Calculated properties

1. Co3 La4 O12 Ru1 (P$\bar{1}$): r²SCAN+U electron mass (at 4° from b) 1.8 m_e, electron mass (at 26° from [101]) 9.8 m_e, electron mass (at 7° from [10−1]) 14 m_e